chalcopyrite zinc silicon arsenide by HSE06+D3 → net moment per formula unit 0.00 μB
rhombohedral Mn7Fe2S8 in #166 by DFT (r2SCAN) → net moment per formula unit 0.00 μB
YTiAl2O6 in I-42m by PBEsol0 (remark: another spin order may be lower) → net moment per formula unit 1.0 μB
rhombohedral Sr2LaRuO6 in #148 by DFT (r2SCAN) → net moment per formula unit 0.00 μB
Co2Cu in P2/m by DFT (r2SCAN) (remark: another spin order may be lower) → net moment per formula unit 3.68 μB
W3Fe5 in P4/mmm by DFT (r2SCAN) (remark: another spin order may be lower) → net moment per formula unit 10.41 μB
cubic Cs3AgO in #221 by DFT (r2SCAN) → net moment per formula unit 0.00 μB
tetragonal ZnBe3Te4 in #121 by DFT (r2SCAN) → net moment per formula unit 0.00 μB
tetragonal Ba3SrTi4O10 in #139 by HISS → net moment per formula unit 0.07 μB
Li20Sr10GeSi8O36(O2)2 in P1 by hybrid DFT (HSE06) → net moment per formula unit 0.00 μB
rhombohedral Na6As2S7 in #146 by DFT (r2SCAN) → net moment per formula unit 0.00 μB
Ba3Sr2Nb4O15 in P-3m1 by DFT (r2SCAN) → net moment per formula unit 0.00 μB